Cs2Pb2STe2 (space group C2/m); MACE-MPA-0 (machine-learned potential) (remark: doubtful: it relaxed to a cell whose proportions differ from the given one's by over 8%); cell volume 651.9 Å³; number of atoms in the cell 14